Simulation summary

Formula	Space group	Theory	Result
ScTiGe	P4/nmm	PET-OMat-S (machine-learned potential)	unit cell volume (Z = 2) 111.9 Å³
Bi2SbGaTe6	Pm, No. 6	r2SCAN+rVV10	unit cell volume (10 atoms) 326.3 Å³
GaInAsSb	P4mm, No. 99	PET-OMAD-S (machine-learned potential)	unit cell volume (4 atoms) 100.5 Å³
PbAs2O6	P-31m, No. 162	DFT (PBEsol)	cell volume 115.1 Å³; number of formula units Z 1